Calculations on TmMn6Sn6 [P6/mmm] with r2SCAN+DMFT at 600 K with a fixed double counting yield a resistivity's change with a tenth of the assumed scattering rate of 1 % and a paramagnet's electronic thermal conductivity at 600 K by DMFT of 6.5 W/(m K).